DFT results

| Crystal | Symmetry | Method | Result |
|---|---|---|---|
| Bi₃ScS₆ (bismuth scandium sulfide) | R-3, #148 | r²SCAN+rVV10 | Bi RMS displacement per axis at 0 K 0.038 angstrom; Sc RMS displacement per axis at 0 K 0.049 angstrom; S RMS displacement per axis at 0 K 0.057 angstrom |
| NaNd₂RuO₆ (sodium neodymium ruthenium oxide) | P2₁/c, #14 | r2SCAN meta-GGA | Na RMS displacement per axis at 0 K 0.055 angstrom; Nd RMS displacement per axis at 0 K 0.034 angstrom; Ru RMS displacement per axis at 0 K 0.030 angstrom; O RMS displacement per axis at 0 K 0.057 angstrom |
| LaMnSbO₆ | P312, #149 | r²SCAN+U | La RMS displacement per axis at 0 K 0.035 angstrom; Mn RMS displacement per axis at 0 K 0.035 angstrom; Sb RMS displacement per axis at 0 K 0.030 angstrom; O RMS displacement per axis at 0 K 0.056 angstrom |
| MgCoTeO6 | P-31c | r²SCAN+U | Mg RMS displacement per axis at 0 K 0.053 angstrom; Co RMS displacement per axis at 0 K 0.034 angstrom; Te RMS displacement per axis at 0 K 0.029 angstrom; O RMS displacement per axis at 0 K 0.052 angstrom |
| Sr₃P₄ (strontium phosphide) | Fdd2, #43 | r²SCAN+rVV10 | Sr RMS displacement per axis at 0 K 0.043 angstrom; P RMS displacement per axis at 0 K 0.053 angstrom |
| Sr2GdSbO6 | P21/c | r2SCAN meta-GGA | Sr RMS displacement per axis at 0 K 0.041 angstrom; Gd RMS displacement per axis at 0 K 0.030 angstrom; Sb RMS displacement per axis at 0 K 0.028 angstrom; O RMS displacement per axis at 0 K 0.060 angstrom |
| MgGaVO₄ (magnesium gallium vanadium oxide) | P4₁22, #91 | r²SCAN+U | Mg RMS displacement per axis at 0 K 0.047 angstrom; Ga RMS displacement per axis at 0 K 0.035 angstrom; V RMS displacement per axis at 0 K 0.036 angstrom; O RMS displacement per axis at 0 K 0.051 angstrom |
| Zr3Rh4 | R-3 | r2SCAN meta-GGA | Zr RMS displacement per axis at 0 K 0.039 angstrom; Rh RMS displacement per axis at 0 K 0.040 angstrom |
| MgMnCr₄Se₈ (magnesium manganese chromium selenide) | F-43m, #216 | r2SCAN meta-GGA | Mg RMS displacement per axis at 0 K 0.057 angstrom; Mn RMS displacement per axis at 0 K 0.047 angstrom; Cr RMS displacement per axis at 0 K 0.042 angstrom; Se RMS displacement per axis at 0 K 0.041 angstrom |
| Ag(C4H4N2)(NO2) | C2/c | r²SCAN+rVV10 | Ag RMS displacement per axis at 0 K 0.053 angstrom; C RMS displacement per axis at 0 K 0.069 angstrom; O RMS displacement per axis at 0 K 0.089 angstrom; N RMS displacement per axis at 0 K 0.072 angstrom; H RMS displacement per axis at 0 K 0.138 angstrom |
| Rb2LiCoH6 | P-3m1 | r2SCAN meta-GGA | Rb RMS displacement per axis at 0 K 0.055 angstrom; Li RMS displacement per axis at 0 K 0.088 angstrom; Co RMS displacement per axis at 0 K 0.048 angstrom; H RMS displacement per axis at 0 K 0.141 angstrom |
| NiScF₅ (nickel scandium fluoride) | C2/c, #15 | r²SCAN+U | Ni RMS displacement per axis at 0 K 0.039 angstrom; Sc RMS displacement per axis at 0 K 0.042 angstrom; F RMS displacement per axis at 0 K 0.066 angstrom |